optPBE-vdW gives TeSe2 (C2/m, No. 12) (remark: without LO-TO splitting) an ω_max(Γ) of 193 cm-1. r2SCAN+rVV10 with HSE06 band edges predicts that a Sr(0001) (P6_3/mmc)/KLaO2(0001) (R-3m) stack (remark: this method failed a lab check: a barrier's change between two metals on one substrate) has an E_c − E_F at the interface of 4.40 eV and an E_F − E_v at the interface of 0.734 eV. HSE06, corrected for spin-orbit coupling gives TlCl (thallous chloride) (Pm-3m, No. 221) a formation enthalpy of -0.94 eV/atom. As measured, it has a formation enthalpy of -204.1 kJ/mol (298 K). HSE06+SOC gives the InxAl1−xAs (x = 0.875)–InxGa1−xAs (x = 0.625) heterointerface, coherently strained to (001)-oriented InP a conduction band discontinuity ΔE_c (positive if higher in In0.625Ga0.375As) of -0.076 eV, a valence band discontinuity ΔE_v (positive if higher in In0.875Al0.125As) of 0.012 eV, a calculated bandgap of In0.875Al0.125As of 0.600 eV and a calculated bandgap of In0.625Ga0.375As of 0.536 eV. r2SCAN predicts that Ti3RhC2 (P63/mmc) has an elastic stiffness C11 of 403 GPa, an elastic stiffness C12 of 115 GPa, an elastic stiffness C13 of 139 GPa, an elastic stiffness C33 of 395 GPa and an elastic stiffness C44 of 55.7 GPa. PBEsol predicts that K2CdSnS4 (I-42m, No. 121) (+0.5% (110) biaxial strain) has a calculated band gap E_g of 2.13 eV. In the lab, unstrained K2CdSnS4 (monoclinic) shows a band gap of 2.2 eV. PBEsol gives Al3GaBi4S8 (P-1) a mean atomic volume of 21.8 Å3/atom. r2SCAN predicts that Ca2YS3 (Immm, No. 71) has a ħω_p of 3.90 eV, a root-mean-square Fermi velocity of 6.78 ×10⁵ m/s, a ρ_0λ product of 22.8 ×10⁻¹⁶ Ω m², a ħω_p,min of 3.66 eV, a Drude plasma energy (maximum over directions) of 4.09 eV and a ρλ product along the best axis of 21.8 ×10⁻¹⁶ Ω m². r2SCAN+rVV10 gives NiCoS4 (P2/m, No. 10) an Im ε_inter at ħω = 0.5 eV of 21, an Im ε_inter at ħω = 0.75 eV of 25, an Im ε_inter at ħω = 1 eV of 25, an Im ε_inter at ħω = 1.25 eV of 26, an Im ε_inter at ħω = 1.5 eV of 23 and an Im ε_inter at ħω = 2 eV of 21. r2SCAN with HSE06 band edges predicts that a F dopant on an O site (FO) in HfTiO4 (hafnium titanate) (P-1, No. 2) (2i site at (0.22, 0.08, 0.88)) has a donor ionization energy (+/0) of 1.01 eV. r2SCAN gives Ca2Pt4CuAs3 (P-4m2, No. 115) a n(Pt 5d) per atom summed over filled states of 9.0, a band center ε_5d − E_F of occupied Pt states of -3.78 eV, a n(Cu 3d) per atom summed over filled states of 9.8, a band center ε_3d − E_F of occupied Cu states of -2.66 eV, a n(As 4s) per atom summed over filled states of 1.7 and a band center ε_4s − E_F of occupied As states of -12.20 eV. r2SCAN+SOC predicts that Ba3TeO6 (barium orthotellurate) (P2_1/c, No. 14) has a valence-band spin-splitting energy of 0.00 meV, a valence-band linear Rashba/Dresselhaus spin-splitting coefficient of 0.00 eV Å, a spin-orbit-induced spin splitting in the conduction band of 0.00 meV and a spin-splitting coefficient α for conduction electrons of 0.00 eV Å. r2SCAN with HSE06's shift gives amorphous Si52Ca29P11B8 oxide (remark: a learned potential made the glass) a calculated Tauc gap energy E_T of 6.876 eV and an index of refraction at 633 nm of 1.563. r2SCAN+rVV10 gives AlBS3 (Cmc2_1, No. 36) a formation enthalpy of -0.83 eV/atom. r2SCAN+U gives MnIn2HfO6 (R3, No. 146) (remark: without LO-TO splitting) an ω_max(Γ) of 656 cm-1. r2SCAN predicts that Zn2HgO3 (C2/m, No. 12) has an average distance from the Zn site to its 6 nearest neighbors of 2.220 Å. r2SCAN+U gives MnTi3Sb2(PO4)6 (P1, No. 1) a main component V_zz of the EFG tensor at Mn of 5.27 ×10²¹ V/m², an EFG asymmetry (Mn) of 0.03, a modulus of the manganese nuclear quadrupole coupling e²Qq/h of 42.0 MHz and a max. NQR freq. (Mn) of 12.6 MHz. r2SCAN-L predicts that Ba3Sr (P4/mmm, No. 123) (remark: doubtful: the average over energy may be far from the value at the Fermi level itself, and can even change the other way) has a density of states N(E) averaged over approximately E_F ± 0.2 eV of 1.435 states/eV per atom. HSE06 predicts that As hopping between interstitial positions in zinc-blende cadmium(II) telluride (q = -1) (remark: this method missed its lab check) has a 3D migration barrier of 0.59 eV. r2SCAN gives CrMnRu4Ga2 (P4/mmm, No. 123) a formation enthalpy of -0.28 eV/atom. r2SCAN+rVV10 predicts that K4CePr3S8 (R-3m, No. 166) has a mean atomic volume of 27.9 Å3/atom. r2SCAN+rVV10 predicts that TiGa3(101) (I4/mmm)/Te(10-10) (P3_121) (remark: this method failed a lab check: work of separation) has a W_sep of 1.67 J/m2. r2SCAN gives Ca2Pd2Ag (C2/c) a ħω_p of 4.03 eV, a root-mean-square Fermi velocity of 6.85 ×10⁵ m/s, a ρ_0λ product of 21.4 ×10⁻¹⁶ Ω m², a ħω_p,min of 3.62 eV, a Drude plasma energy (maximum over directions) of 4.39 eV and a ρλ product along the best axis of 18.3 ×10⁻¹⁶ Ω m². HSE06 gives PtBr (R-3m) a calculated band gap E_g of 1.06 eV.